Computed values

| Crystal | Space group | Functional | Remark | Result |
|---|---|---|---|---|
| PrSmBr5 | P21/m | r2SCAN+rVV10 | - | net moment without 4f moments 0.00 μB per formula unit |
| TmCo6Ge6 | P6/mmm | r2SCAN meta-GGA | - | net moment without 4f moments 0.00 μB per formula unit |
| DyCo4B4 | P42/nmc | r2SCAN meta-GGA | - | net moment without 4f moments 0.00 μB per formula unit |
| TlHoCoCl6 | P312 | r2SCAN+U+rVV10 | - | net moment without 4f moments 0.00 μB per formula unit |
| HoCr2Al20 | Fd-3m | r2SCAN meta-GGA | - | net moment without 4f moments 3.16 μB per formula unit; magnetisation without 4f moments 0.10 T; spin polarisation at Fermi level percent without 4f moments 2 |
| Tm2Cu2O5 | Pna21 | r2SCAN+U | - | net moment without 4f moments 0.00 μB per formula unit |
| ErAgUS4 | Imma | r2SCAN+rVV10 | 4f levels left out | net moment without 4f moments 2 μB per formula unit; magnetisation without 4f moments 0.13 T; spin polarisation at Fermi level percent without 4f moments 100 |
| BaSmFe2O5 | P4/mmm | r2SCAN+U | - | net moment without 4f moments 0.00 μB per formula unit |
| Na3Dy3PaS8 | R-3m | r2SCAN meta-GGA | - | net moment without 4f moments 1 μB per formula unit; magnetisation without 4f moments 0.032 T |